Calculated properties

Cu3Au-type Mn$_3$Sb was studied in r²SCAN, where its ⟨V$_{Bader}$⟩(Mn) equals 13.8 Å³ and its ⟨V$_{Bader}$⟩(Sb) equals 23.7 Å³.

The (001) surface of NH4NaSO4·2H2O [P212121] (ending in H over H and 2 O) was studied in r²SCAN+rVV10, where its occupied surface-state energy relative to the VBM equals 0.46 eV and its isotropic surface stress f (tensile positive) equals 0.2 N/m.

Within HSE, Mn3W(PO4)6 [R3] is found to have a calculated band gap of 3.22 eV.

Within r²SCAN+U and HSE06, LiCrSi$_2$O$_6$ pyroxene [C2/c] is found to have a static dielectric constant ε$_0$ of 8.0.

triclinic CaBi$_{15}$Ti$_{12}$O$_{48}$ [P1] was studied in r²SCAN shifted to the HSE06 gap, where its index of refraction at 589 nm for light polarized 42° from the c-axis equals 2.55, its refractive index at 589 nm for light polarized at 37° to b equals 2.61 and its refractive index at 589 nm for light polarized at 26° to a equals 2.64.

Within r²SCAN, hexagonal HfPdGa [P$\bar{6}$2m] is found to have an unscreened free-electron (Drude) plasma energy of 2.87 eV, a minimum principal-axis bare plasma energy ħω_p,min of 0.87 eV, a lowest-energy plasmon of 14.30 eV, a solar absorptance α$_s$ (opaque) of 46 %, a fraction of daylight transmitted by a 10-nm-thick film of 17 % and a width of the energy range where the principal components of Re ε differ in sign of 0.39 eV.

Within r²SCAN, tetragonal HfNbMoZn [P4mm] is found to have a density of electronic states at ε$_F$ of 0.78 per eV per atom.

La2Ir3ZnP4 [P-4m2] was studied in r²SCAN, where its 450 nm reflectance equals 38 %, its 550 nm reflectance equals 40 %, its 633 nm reflectance equals 39 % and its 650 nm reflectance equals 40 %.

tetragonal Sc$_2$ZrGa [P4/mmm] was studied in r²SCAN, where its ε″ (interband, 0.5 eV) equals 43, its ε″ (interband, 0.75 eV) equals 36, its ε″ (interband, 1 eV) equals 35, its ε″ (interband, 1.25 eV) equals 26, its ε″ (interband, 1.5 eV) equals 24 and its ε″ (interband, 2 eV) equals 19.

orthorhombic Cu$_2$HgSiTe$_2$Se$_2$ [Fmm2] was studied in r²SCAN+rVV10, where its average electron effective mass equals 0.14 m₀.

Within r²SCAN+rVV10, monoclinic C$_6$H$_8$Cl$_2$N$_4$O$_8$ [P2$_1$/c] is found to have a principal EFG component V$_{zz}$ at the Cl site of 0.32 ×10²¹ V/m², an EFG asymmetry (Cl) of 0.59, a magnitude of C$_Q$(Cl) of 0.623 MHz and a highest Cl NQR frequency of 0.329 MHz.

Within PET-OMat-S+D3(BJ) (machine-learned potential), monoclinic LiTaI$_6$ [C2/m] (remark: without LO-TO splitting) is found to have a highest Γ-point phonon frequency of 257 cm^-1.

Within r²SCAN, BaAu3Al2 [Cmcm] is found to have an ε″ (interband, 0.5 eV) of 62, an ε″ (interband, 0.75 eV) of 45, an ε″ (interband, 1 eV) of 35, an ε″ (interband, 1.25 eV) of 25, an ε″ (interband, 1.5 eV) of 20 and an ε″ (interband, 2 eV) of 15.

Mg2Sn3O8 [P63mc] was studied in r²SCAN, where its elastic constant C$_{11}$ equals 298 GPa, its elastic constant C$_{12}$ equals 118 GPa, its elastic constant C$_{13}$ equals 78.0 GPa, its elastic constant C$_{33}$ equals 143 GPa and its elastic constant C$_{44}$ equals 44.6 GPa.

Within PET-MAD-S 1.6 (machine-learned potential), monoclinic Pd$_4$Au$_5$ [C2/m] is found to have a heat of formation of -0.08 eV per atom.

tetragonal Tl$_3$Re$_2$NBr$_{10}$ [I4/mmm] was studied in r²SCAN+rVV10 shifted to the HSE06 gap, where its ordinary refractive index at 589 nm equals 2.63 and its refractive index for 589 nm light polarised parallel to the c-axis equals 2.60.

Within r²SCAN+rVV10, monoclinic NiAuTe [C2/m] is found to have a ρ$_{calc}$ of 11.63 g/cm³, an energy above the convex hull of competing phases of 41 meV/atom, a cohesion energy of 3.84 eV per atom and a density of states at the Fermi level of 0.47 per eV per atom.

Within r²SCAN, triclinic La$_7$YNb$_{24}$O$_{72}$ [P1] is found to have a volume of 14.0 Å³ per atom.

triclinic vanadium(IV) carbonate (V(CO$_3$)$_2$) [P$\bar{1}$] was studied in r²SCAN+U+rVV10, where its calculated band gap equals 1.13 eV.

Within r²SCAN, K2Sr3Si3O10 [C2/c] is found to have a per-atom electron population of the occupied K(3p) states of 6.0, a potassium 3p band centre (filled states only, valence band top at zero) of -11.78 eV, a per-atom electron population of the occupied Si(3p) states of 0.9, a silicon 3p band centre (filled states only, valence band top at zero) of -3.63 eV, a per-atom electron population of the occupied O(2p) states of 5.2 and an oxygen 2p band centre (filled states only, valence band top at zero) of -1.95 eV.

Within DFT-LDA, tetragonal Sc$_2$FeZn$_4$Ge$_2$ [I4/mmm] (NSP calculation) (remark: doubtful: it includes the strain energy of another functional's geometry) is found to have an energy difference E − E(FM start) of 306.0 meV per Fe atom.

The (0001) surface plane of hexagonal cadmium oxide (CdO) [P6$_3$/mmc] (d$_{slab}$ = 7.1 Å) was studied in PET-OMat-S (machine-learned potential), where its surface energy equals 0.45 J m-2. In experiments on CdO (Fm-3m), the mean surface energy is 0.5 J/m² (rough surface enthalpy from heat of dissolution of powder, heat of solution calorimetry).

Within r²SCAN, orthorhombic TiVCo [Cmcm] is found to have a free-carrier plasma frequency of 3.89 eV, a Fermi velocity v$_F$ (rms) of 3.22 ×10⁵ m/s, a product of resistivity and mean free path of 11.7 ×10⁻¹⁶ Ω m², a smallest intraband plasma frequency of 2.83 eV, a ħω_p (max) of 4.50 eV and a product of bulk resistivity and mean free path (ρ$_{0λ}$) along the optimal axis of 8.65 ×10⁻¹⁶ Ω m².

rhombohedral Sr$_3$Ce$_3$NpN$_8$ [R$\bar{3}$m] was studied in r²SCAN, where its per-atom electron population of the occupied Np(5f) states equals 3.8, its neptunium 5f band centre (filled states only, valence band top at zero) equals -1.09 eV, its per-atom electron population of the occupied N(2p) states equals 4.0 and its nitrogen 2p band centre (filled states only, valence band top at zero) equals -1.84 eV.

orthorhombic LaMnZr$_2$N$_4$ [Cmcm] was studied in r²SCAN, where its per-atom electron population of the occupied Zr(4d) states equals 2.3, its barycentre of the filled part of the Zr 4d band referenced to the Fermi energy equals -4.10 eV, its per-atom electron population of the occupied N(2p) states equals 4.1 and its barycentre of the filled part of the N 2p band referenced to the Fermi energy equals -4.49 eV.

Within HSE, monoclinic Cs$_4$V$_2$S$_7$ [C2/m] is found to have a calculated band gap of 2.05 eV.

trigonal SrAgInP$_2$ [P3m1] was studied in r²SCAN, where its volume equals 23.8 Å³ per atom.

Within r²SCAN+U, triclinic MnInF$_6$ [P$\bar{1}$] is found to have an electron effective mass at 2° from the c axis of 2.9 m₀, an effective mass of electrons at an angle of 3° to the crystallographic b axis of 5.5 m₀ and a m$_e$* at 3° from the (100) plane normal of 21 m₀.

chalcopyrite cadmium tin arsenide was studied in r²SCAN (remark: doubtful: differences from other cells or methods may come from unequal k-meshes, smearings or other settings), where its lowest q = 0 optical phonon frequency ν$_{opt}$ (minus sign if imaginary) equals 44.45 cm^-1.

tetragonal Ru2TbSi2 [I4/mmm] was studied in r²SCAN, where its mean imaginary dielectric constant ε₂ due to interband transitions at wavelengths of 800 to 2500 nm equals 22.

Within r²SCAN with HSE06 band edges, a Mn-site vacancy ($\mathrm{V_{Mn}}$) in 2-manganese tetraphosphide (under the most favorable growth conditions for the defect) (remark: further charges may be stable) is found to have a defect formation enthalpy with the Fermi energy at midgap of 1.88 eV.

Gd2WO6 [P2/c] was studied in r²SCAN, where its highest spin moment in any atom-centred sphere equals 6.88 μ_B and its total energy of the lowest non-AM ordering minus that of the lowest AM ordering equals -0.6 meV per magnetic atom.